r²SCAN gives InLaMgSr (P4mm) a mean Bader basin volume V_Bader of Sr of 23.4 Å³, a mean Bader basin volume V_Bader of La of 29.8 Å³, a mean Bader basin volume V_Bader of Mg of 36.4 Å³ and a mean Bader basin volume V_Bader of In of 43.2 Å³. r²SCAN gives Cu₄PdPt (Cmcm) a mean Bader basin volume V_Bader of Pd of 15.2 Å³, a mean Bader basin volume V_Bader of Pt of 17.6 Å³ and a mean Bader basin volume V_Bader of Cu of 10.9 Å³. r²SCAN predicts that EuPt₂Si₂ (P4/nmm) has a mean Bader basin volume V_Bader of Eu of 17.6 Å³, a mean Bader basin volume V_Bader of Pt of 23.4 Å³ and a mean Bader basin volume V_Bader of Si of 12.3 Å³. r²SCAN gives AcCoGeH (P4/nmm) a mean Bader basin volume V_Bader of Ac of 24.8 Å³, a mean Bader basin volume V_Bader of Co of 14.4 Å³, a mean Bader basin volume V_Bader of Ge of 22.7 Å³ and a mean Bader basin volume V_Bader of H of 10.4 Å³.